Computed values

Q: What does LDA give for TaSn3S5TeSe2 (Pm) (remark: doubtful: it includes the strain energy of another functional's geometry)?
A: The mixing energy relative to TaSn3S5Se3 and TaSn3S5Te3 in the Pm structure is 3.183 meV/atom.